Computed values

Calculations on holes in La2Te2S in Cmc21 with r2SCAN + SOC yield a 300 K Seebeck coefficient when doped to 1e+18 carriers per cubic centimeter of 560 μV K⁻¹, a 300 K Seebeck coefficient when doped to 1e+19 carriers per cubic centimeter of 364 μV K⁻¹, a 300 K Seebeck coefficient when doped to 1e+20 carriers per cubic centimeter of 188 μV K⁻¹ and a 300 K Seebeck coefficient when doped to 1e+21 carriers per cubic centimeter of 63 μV K⁻¹.
Calculations on triclinic C₄₀H₂₈N₂NiO₆ in P1̄ with r2SCAN+rVV10 yield an occupation n_2p per C atom of 2.6, a C 2p-band center vs. VBM (occupied states) of -5.69 eV, an occupation n_2p per O atom of 4.4 and an O 2p-band center vs. VBM (occupied states) of -4.96 eV.
With r2SCAN, we obtain for amorphous Co64B27Si9 (remark: a learned potential made the glass) a mass per unit volume of 7.679 g/cm^3, a mean coordination number of 11.7, a bond length averaged over all bonds of 2.355 angstrom and an energy of formation ΔE_f of -0.0675 eV per atom.
Calculations on tetragonal Pt₄Fe in I4/m with r2SCAN (remark: metallic, and in good metals electrons carry most of the heat) yield a κ_e at 300 K (Wiedemann–Franz, PBEsol) of 22 W/(m·K), a bulk modulus divided by modulus of rigidity of 3.24, a longitudinal wave speed c_L of 4.32 km/s, a shear sound velocity of 2.02 km/s, an average acoustic velocity of 2.27 km/s, a θ_D of 275 K and a minimum lattice thermal conductivity κ_min of 0.77 W/(m·K).
Calculations on tetragonal Al₂ScGaN₄ in I4̄m2 with MACE-MPA-0 (machine-learned potential) yield a Voigt–Reuss–Hill shear modulus of 127.4 GPa, a modulus of elasticity (Hill average) of 318.8 GPa, a single-crystal elastic constant C11 of 309.3 GPa, a single-crystal elastic constant C12 of 155.2 GPa, a single-crystal elastic constant C13 of 167.3 GPa and a single-crystal elastic constant C33 of 324.5 GPa.
Calculations on tetragonal Rh₄SrAs₂ in P4₂/mnm with r2SCAN yield a modulus of rigidity of 64.2 GPa, a Young's modulus E of 170 GPa, a Poisson's ratio of 0.32, a crystal density of 9.19 g/cm^3, a bulk modulus B of 162 GPa and a universal anisotropy index A^U of 0.43.
Calculations on orthorhombic Ga₂CoGd in Cmmm with r2SCAN yield a modulus of rigidity of 48 GPa and a Young's modulus E of 122 GPa.
With r2SCAN, we obtain for tetragonal In₂Pt₉Hf in P4/mmm an occupation n_5p per In atom of 2.1 and an occupied In 5p band center relative to the Fermi level of -4.71 eV.
Calculations on HfRu2Ti in P4/mmm (on the lattice of HfRu2In) with PBEsol+SOC yield an electronic DOS in a window of about ±0.2 eV centered on the Fermi energy of 0.256 states/eV per atom.
Calculations on B20 AlPt with EAM (force field) yield a wavenumber of the lowest-lying optical phonon at the Brillouin zone centre (negative if imaginary) of 46.74 cm-1.
Calculations on RaCaPd2O6 in P3m1 with r2SCAN yield a wavenumber of the lowest-lying optical phonon at the Brillouin zone centre (negative if imaginary) of -105.4 cm-1, a direction-averaged optical dielectric constant of 5.141 and a static refractive index n(0) averaged over directions of 2.267.
With r2SCAN+U, we obtain for a chemically disordered alloy of NiₓGe₁₋ₓO (x = 0.875) in Fm3̄m an enthalpy of formation of -1.12 eV per atom.
Calculations on rhombohedral CdSrC₂N₄ in R3̄m (1 + 1 superlattice) with optB88-vdW yield a CBM effective mass of 0.68 m_0.
With r2SCAN+U, we obtain for the (110) surface of NiCrO4 in Cmcm (ending in O over Cr and 2 O, from the bulk band edges) a conduction band minimum below the vacuum level of 7.20 eV.
Calculations on monoclinic TiCaF₆ in C2/m with r2SCAN yield a splitting of the top two valence bands of 0.00 eV.
Calculations on orthorhombic In₂Ag₃Pd₃Pt₃Si in Cmm2 with PET-OMat-S (machine-learned potential) yield a wavenumber of the lowest-lying optical phonon at the Brillouin zone centre (negative if imaginary) of 29.14 cm-1.
Calculations on Cs2V4O9 in P42/m with r2SCAN+U yield a bulk elastic modulus of 43 GPa.
Calculations on monoclinic C₁₈H₁₆ClNO in P2₁ with r2SCAN+rVV10 shifted to the HSE06 gap yield an index of refraction for b-polarized light (589 nm) of 1.74, a n(589 nm) at 29° from c of 1.77 and a refractive index at 589 nm in a direction 30° from the a axis of 1.96.
Calculations on rhombohedral C₅N₄ in R3c (at 1 GPa) with HSE06+D3 yield a calculated E_g (direct) of 7.410 eV.
With HSE06 + SOC, we obtain for electron carriers in monoclinic MoZnCa₂O₆ in P2₁/c a 300 K Seebeck coefficient when doped to 1e+18 carriers per cubic centimeter of -642 μV K⁻¹, a 300 K Seebeck coefficient when doped to 1e+19 carriers per cubic centimeter of -445 μV K⁻¹, a 300 K Seebeck coefficient when doped to 1e+20 carriers per cubic centimeter of -256 μV K⁻¹ and a 300 K Seebeck coefficient when doped to 1e+21 carriers per cubic centimeter of -113 μV K⁻¹.
Calculations on monoclinic LaSbS₄ in Pc with G0W0 with spin-orbit coupling yield a calculated band-gap energy of 0.48 eV.
With r2SCAN+rVV10, we obtain for orthorhombic GeS (100)/trigonal HfSe₂ (0001) a W_sep of 0.31 J/m², a shortest interfacial contact distance of 3.30 angstrom and an interface dipole of -0.09 eV.
Calculations on trigonal ordered MoTe₁.₅Se₀.₅ in P3m1 with r2SCAN + SOC (remark: The undoped crystal's own electrons and holes change the coefficient by 10 μV/K or more up to 10¹⁸ per cm³ at 600 K and up to 10¹⁹ at 900 K, and the second set's often at heavier doping and lower temperature too. Those values, of which some even have their sign reversed, hang on the gap, and on giving electrons and holes the same relaxation time. r2SCAN usually makes a gap too narrow. HSE06 gives these bands a gap of 0.95 eV) yield a thermoelectric power of the undoped crystal at 300 K of -369 μV K⁻¹, a thermoelectric power of the undoped crystal at 600 K of -189 μV K⁻¹ and a thermoelectric power of the undoped crystal at 900 K of -122 μV K⁻¹.
With r2SCAN+U, we obtain for tetragonal CoBaF₄ in I4/mcm an ab-plane hole mass of 8.4 m_0.
Calculations on C36 TaZn2 in P63/mmc with r2SCAN yield a 11 component of the elastic stiffness tensor in Voigt notation of 307 GPa, a 12 component of the elastic stiffness tensor in Voigt notation of 95.1 GPa, a 13 component of the elastic stiffness tensor in Voigt notation of 102 GPa, a 33 component of the elastic stiffness tensor in Voigt notation of 311 GPa and a 44 component of the elastic stiffness tensor in Voigt notation of 104 GPa.
With r2SCAN+D3(BJ)-ATM, we obtain for the tetragonal ScLa₂Te₂S₂ (1 0 0) surface in I4/mmm (4.8 Å film) a surface formation energy of 0.58 J/m².
With OFR2, we obtain for a neutral O-site vacancy (V_O) (next to 1 Mn, 1 Sb and 1 Sn) in orthorhombic SnMnSb₂O₈ in Cmmm (24-atom cell) (remark: not the ground state) an electronic DOS in a window of about ±0.4 eV centered on the Fermi energy of 0.171 states/eV per atom, a spin polarization near the Fermi level of 55.12 %, a net spin magnetic moment per cell of 9.464 μB and a largest single-site spin moment (m_max) of 4.332 μB.
With HSE06, we obtain for an Y-on-Cu antisite (Y_Cu) in tetragonal CuYOSe in P4/nmm a (+/2+) charge transition level above the VBM of 1.38 eV, a (+/2+) charge transition level below the CBM of 1.05 eV, a (0/+) charge transition level above the VBM of 1.59 eV, a (0/+) charge transition level below the CBM of 0.84 eV, a (-/0) charge transition level above the VBM of 2.13 eV and a (-/0) charge transition level below the CBM of 0.29 eV.
With r2SCAN, we obtain for rhombohedral In₃ZnPd₃ in R3̄m a partial DOS of Pd 4d states at E_F per eV and Pd atom of 0.24, a partial DOS of Zn 3d states at E_F per eV and Zn atom of 0.007, a partial DOS of In 5s states at E_F per eV and In atom of 0.088 and a partial DOS of In 5p states at E_F per eV and In atom of 0.43.
Calculations on a Ti substitutional on Hf (Ti_Hf) in o-HfO₂ in Pca2₁ with PBE0 yield a (0/+) charge transition level above the VBM of 0.88 eV, a (-/0) charge transition level above the VBM of 4.11 eV and a (2-/-) charge transition level above the VBM of 5.61 eV.
With r2SCAN, we obtain for cubic WVNbTa in F4̄3m a net magnetization of 0.00 Bohr magnetons per atom.
Calculations on a-GeSeS (atomic ratio Ge:Se:S = 9:67:24) with r2SCAN with HSE06's shift (remark: a learned potential made the glass) yield a refractive index (1550 nm) of 2.406.